{"compound": "RuMg2La4Sr2O12", "space_group": "P4/nmm", "method": "r2SCAN", "Mg–O nearest-neighbor distance [Å]": 1.94, "Ru–O nearest-neighbor distance [Å]": 1.94, "La–O nearest-neighbor distance [Å]": 2.33, "Sr–O nearest-neighbor distance [Å]": 2.34}
{"compound": "PdCs2ClF3", "space_group": "Amm2", "method": "r2SCAN", "Pd–F nearest-neighbor distance [Å]": 1.97, "Pd–Cl nearest-neighbor distance [Å]": 2.28, "Cs–F nearest-neighbor distance [Å]": 3.03}
{"compound": "ZnCeKTe3", "space_group": "Cmcm", "method": "r2SCAN+rVV10", "Zn–Te nearest-neighbor distance [Å]": 2.64, "Ce–Te nearest-neighbor distance [Å]": 3.18, "K–Te nearest-neighbor distance [Å]": 3.54}
{"compound": "Cs3GaGe2O7", "space_group": "C2/c", "method": "r2SCAN", "Ge–O nearest-neighbor distance [Å]": 1.71, "Ga–O nearest-neighbor distance [Å]": 1.84, "Cs–O nearest-neighbor distance [Å]": 2.93}
{"compound": "Ce2KN3", "space_group": "P63/mmc", "method": "r2SCAN", "Ce–N nearest-neighbor distance [Å]": 2.30, "K–N nearest-neighbor distance [Å]": 3.01}
{"compound": "hexagonal InGdO3", "method": "r2SCAN", "In–O nearest-neighbor distance [Å]": 2.09, "Gd–O nearest-neighbor distance [Å]": 2.31}
{"compound": "C24H24O18Yb2", "space_group": "P-1", "method": "r2SCAN+rVV10", "H–O nearest-neighbor distance [Å]": 0.97, "H–C nearest-neighbor distance [Å]": 1.08, "C–O nearest-neighbor distance [Å]": 1.26, "dNN(C–C) [Å]": 1.38, "Yb–O nearest-neighbor distance [Å]": 2.23}
{"compound": "TlP3O9", "space_group": "Cc", "method": "r2SCAN", "P–O nearest-neighbor distance [Å]": 1.48, "Tl–O nearest-neighbor distance [Å]": 2.18}
{"compound": "ScCuAu4", "space_group": "P4/mmm", "method": "r2SCAN", "dNN(Au–Au) [Å]": 2.71, "Cu–Au nearest-neighbor distance [Å]": 2.78, "Sc–Au nearest-neighbor distance [Å]": 2.86}
{"compound": "CuAg2TeSe4", "space_group": "I-4", "method": "r2SCAN+rVV10", "Cu–Se nearest-neighbor distance [Å]": 2.37, "Ag–Se nearest-neighbor distance [Å]": 2.61, "Te–Se nearest-neighbor distance [Å]": 2.67}
{"compound": "RaFe2P2O8", "space_group": "P-1", "method": "r2SCAN+U", "P–O nearest-neighbor distance [Å]": 1.52, "Fe–O nearest-neighbor distance [Å]": 2.11, "Ra–O nearest-neighbor distance [Å]": 2.92}
{"compound": "Hg2TlKF8", "space_group": "P2/m", "method": "r2SCAN", "Hg–F nearest-neighbor distance [Å]": 2.08, "Tl–F nearest-neighbor distance [Å]": 2.12, "K–F nearest-neighbor distance [Å]": 2.60}
{"compound": "IrNi2MgB", "space_group": "P4/mmm", "method": "r2SCAN", "Ni–B nearest-neighbor distance [Å]": 1.93, "Ir–B nearest-neighbor distance [Å]": 2.01, "Mg–Ir nearest-neighbor distance [Å]": 2.73}
{"compound": "CCl4 phase III", "method": "r2SCAN+rVV10", "C–Cl nearest-neighbor distance [Å]": 1.77}
{"compound": "NiHoGe", "space_group": "Pnma", "method": "r2SCAN", "Ni–Ge nearest-neighbor distance [Å]": 2.43, "Ho–Ni nearest-neighbor distance [Å]": 2.88}
{"compound": "K3ClF6", "space_group": "P21/c", "method": "r2SCAN", "Cl–F nearest-neighbor distance [Å]": 1.81, "K–F nearest-neighbor distance [Å]": 2.51}
{"compound": "CuYBaSe3", "space_group": "Cmcm", "method": "r2SCAN+rVV10", "Cu–Se nearest-neighbor distance [Å]": 2.45, "Y–Se nearest-neighbor distance [Å]": 2.81, "Ba–Se nearest-neighbor distance [Å]": 3.23}
{"compound": "ZnZrMg2", "space_group": "Pmma", "method": "r2SCAN", "Mg–Zn nearest-neighbor distance [Å]": 2.75, "dNN(Mg–Mg) [Å]": 2.93, "Zr–Zn nearest-neighbor distance [Å]": 2.94}
{"compound": "AlGa4Rh", "space_group": "I4/mcm", "method": "r2SCAN", "Rh–Al nearest-neighbor distance [Å]": 2.40, "Rh–Ga nearest-neighbor distance [Å]": 2.65}
{"compound": "SrAgGa6", "space_group": "P4/mmm", "method": "r2SCAN", "dNN(Ga–Ga) [Å]": 2.49, "Ag–Ga nearest-neighbor distance [Å]": 2.65, "Sr–Ga nearest-neighbor distance [Å]": 3.43}
{"compound": "Yb2C3N6", "space_group": "R-3c", "method": "r2SCAN", "C–N nearest-neighbor distance [Å]": 1.22, "Yb–N nearest-neighbor distance [Å]": 2.30}
{"compound": "Ca4P2Se", "space_group": "Fd-3m", "method": "r2SCAN+rVV10", "Ca–P nearest-neighbor distance [Å]": 2.84, "Ca–Se nearest-neighbor distance [Å]": 2.90}
{"compound": "CuZr6P2", "space_group": "P-62m", "method": "r2SCAN", "Zr–Cu nearest-neighbor distance [Å]": 2.62, "Zr–P nearest-neighbor distance [Å]": 2.77}
{"compound": "InCa3P3", "space_group": "Pnma", "method": "r2SCAN", "In–P nearest-neighbor distance [Å]": 2.57, "Ca–P nearest-neighbor distance [Å]": 2.84}